When BaNaSeF (P4/nmm) is calculated with DFT (r2SCAN), the density is 4.42 g/cm³, the energy above competing phases is 38 meV/atom and the cohesive energy is 4.26 eV/atom.

When IrRhYSi2 (P4/nmm) is calculated with DFT (r2SCAN), the density is 8.95 g/cm³, the energy above competing phases is 7 meV/atom, the cohesive energy is 6.39 eV/atom and the states at Fermi level is 0.40 per eV per atom.

When SiNI (Pca21) is calculated with r²SCAN+rVV10, the density is 4.44 g/cm³, the energy above competing phases is 86 meV/atom and the cohesive energy is 4.55 eV/atom.

When ZrMgO3 (R3c) is calculated with DFT (r2SCAN), the density is 4.73 g/cm³, the energy above competing phases is 48 meV/atom and the cohesive energy is 6.57 eV/atom.

In experiments on TaTe2 (C2/m), the density is 9.4 g/cm³. When TaTe2 (P21/m) is calculated with r²SCAN+rVV10, the density is 8.94 g/cm³, the energy above competing phases is 35 meV/atom, the cohesive energy is 4.84 eV/atom and the states at Fermi level is 0.51 per eV per atom.

We ran r²SCAN+rVV10 on PbO·2H2O (Cmc21) and found that its density is 4.73 g/cm³, its energy above competing phases is 71 meV/atom and its cohesive energy is 3.67 eV/atom.

We ran DFT (r2SCAN) on Na2SrMgP2O8 (P21/c) and found that its density is 3.57 g/cm³, its energy above competing phases is -26 meV/atom and its cohesive energy is 5.32 eV/atom.

When RuFeSr4O8 (Cmmm) is calculated with r²SCAN+U, the density is 5.48 g/cm³ and the energy above competing phases is -30 meV/atom.

We ran DFT (r2SCAN) on PtSmSb (P63mc) and found that its density is 10.98 g/cm³, its energy above competing phases is 81 meV/atom and its states at Fermi level is 0.24 per eV per atom.

When Sn3Rh2 (P-3m1) is calculated with DFT (r2SCAN), the density is 9.53 g/cm³, the energy above competing phases is 74 meV/atom, the cohesive energy is 4.50 eV/atom and the states at Fermi level is 0.43 per eV per atom.

Experimentally, CsAu (CsCl type, Pm-3m) has a density of 7.065 g/cm³. When CsAu (Fm-3m) is calculated with DFT (r2SCAN), the density is 5.69 g/cm³, the energy above competing phases is 58 meV/atom and the cohesive energy is 2.35 eV/atom.

We ran r²SCAN+rVV10 on SnIn4 (P-3m1) and found that its density is 7.38 g/cm³, its cohesive energy is 2.77 eV/atom and its states at Fermi level is 0.42 per eV per atom.

We ran DFT (r2SCAN) on Ru5Li3Si2 (I4/mmm) and found that its density is 7.90 g/cm³, its cohesive energy is 4.70 eV/atom and its states at Fermi level is 0.80 per eV per atom.

We ran r²SCAN+rVV10 on PdHg2Tl2Cl8 (C2/m) and found that its density is 5.87 g/cm³, its energy above competing phases is -15 meV/atom and its cohesive energy is 2.59 eV/atom.

We ran DFT (r2SCAN) on Bi2Ni2ZrMg (P-4m2) and found that its density is 8.97 g/cm³, its cohesive energy is 3.95 eV/atom and its states at Fermi level is 0.017 per eV per atom.

When ScTl3F6 (R-3c) is calculated with DFT (r2SCAN), the density is 6.38 g/cm³, the energy above competing phases is 18 meV/atom and the cohesive energy is 4.40 eV/atom.

We ran DFT (r2SCAN) on AuO2 (P42/mnm) and found that its density is 10.73 g/cm³, its energy above competing phases is 231 meV/atom, its cohesive energy is 2.93 eV/atom and its states at Fermi level is 0.28 per eV per atom.

We ran DFT (r2SCAN) on Be2Pt (Fddd) and found that its density is 11.36 g/cm³, its energy above competing phases is -31 meV/atom, its cohesive energy is 5.08 eV/atom and its states at Fermi level is 0.14 per eV per atom.

We ran r²SCAN+U on NbNaF6 (Fm-3m) and found that its density is 2.62 g/cm³.

We ran DFT (r2SCAN) on SrCaPb (R-3m) and found that its density is 4.63 g/cm³, its energy above competing phases is 71 meV/atom and its cohesive energy is 2.92 eV/atom.

We ran r²SCAN+rVV10 on Na2Se3 (Cmc21) and found that its density is 3.90 g/cm³ and its cohesive energy is 2.85 eV/atom.

When CsCl-type MgPd (Pm-3m) is calculated with DFT (r2SCAN), the density is 6.91 g/cm³, the energy above competing phases is -78 meV/atom, the cohesive energy is 3.62 eV/atom and the states at Fermi level is 0.40 per eV per atom.

We ran DFT (r2SCAN) on CrTaSi (Pnma) (spin polarization neglected) and found that its density is 10.47 g/cm³, its cohesive energy is 5.76 eV/atom and its states at Fermi level is 0.87 per eV per atom.

Experimentally, CoI2 (P-3m1) has a cohesive energy of 2.52 eV per atom (heats of formation). Experimentally, CoI2 (α, P-3m1) has a density of 5.68 g/cm³. We ran r²SCAN+rVV10 on CoI2 (P-4m2) and found that its density is 5.00 g/cm³ and its cohesive energy is 2.88 eV/atom.